compound, space group, case, theory, remark, result
trigonal Pd3In2, "P-3m1, no. 164", -, HSE12, -, N(E) within ~0.2 eV of E_F 0.386 states/eV per atom
trigonal TiMoS3Se, "P3m1, no. 156", +2.25% uniaxial strain parallel to [11-20], vdW-DF-cx, -, "N(E) within ~0.2 eV of E_F 0.359 states/eV per atom; strain-induced change in total energy 4.489 meV/atom; uniaxial stress (+ tensile, − compressive) 3.315 GPa"
tetragonal YFe2Ge2, "I4/mmm, no. 139", -, r²SCAN, doubtful: it relaxed to a cell whose proportions differ from the given one's by over 8%, N(E) within ~0.2 eV of E_F 0.349 states/eV per atom; spin polarisation near the Fermi level -15.03 %; largest local magnetic moment (spin contribution) 2.741 Bohr magnetons
hexagonal CaScS2, "P6_3/mmc, no. 194", keeping the CaYS2 lattice, MS2, -, N(E) within ~0.2 eV of E_F 0.487 states/eV per atom
tetragonal Ba2As, "I4/mmm, no. 139", (100) in-plane biaxial strain of -1.5%, r²SCAN, -, N(E) within ~0.2 eV of E_F 0.547 states/eV per atom; strain-induced change in total energy 3.866 meV/atom; average in-plane stress (tensile positive) -1.131 GPa
monoclinic TaWSe3S, "Pm, no. 6", (001) in-plane biaxial strain of -1.5%, r2SCAN+D3(BJ), -, N(E) within ~0.2 eV of E_F 0.501 states/eV per atom; strain-induced change in total energy 7.237 meV/atom; average in-plane stress (tensile positive) -3.704 GPa
FeB-type manganese monoboride, "Pnma, no. 62", -, r2SCAN-L, -, N(E) within ~0.2 eV of E_F 0.367 states/eV per atom; spin polarisation near the Fermi level 24.46 %; largest local magnetic moment (spin contribution) 2.119 Bohr magnetons
MAX-phase niobium gallium carbide, -, +0.8% uniaxial strain parallel to [11-20], GGA-PBEsol, -, "N(E) within ~0.2 eV of E_F 0.431 states/eV per atom; strain-induced change in total energy 0.735 meV/atom; uniaxial stress (+ tensile, − compressive) 2.086 GPa"
tetragonal TaCo3Zn2, "P4/mmm, no. 123", -, r²SCAN, -, N(E) within ~0.2 eV of E_F 0.741 states/eV per atom; spin polarisation near the Fermi level -18.95 %; largest local magnetic moment (spin contribution) 1.678 Bohr magnetons
monoclinic Ir3AgCu4, "Cm, no. 8", -, SOGGA, -, N(E) within ~0.2 eV of E_F 1.074 states/eV per atom
hexagonal Hf6CrSn2, "P-62m, no. 189", -, r²SCAN, -, N(E) within ~0.2 eV of E_F 0.813 states/eV per atom
tetragonal LaYSbO2, "I4mm, no. 107", "(100) surface, 5.9-Å-thick slab", HSE12, -, N(E) within ~0.2 eV of E_F 0.193 states/eV per atom
Co3AgAl4, P3m1, on the lattice of Co3CuAl4, GGA-PBEsol, -, N(E) within ~0.2 eV of E_F 0.834 states/eV per atom; spin polarisation near the Fermi level -39.63 %; largest local magnetic moment (spin contribution) 1.305 Bohr magnetons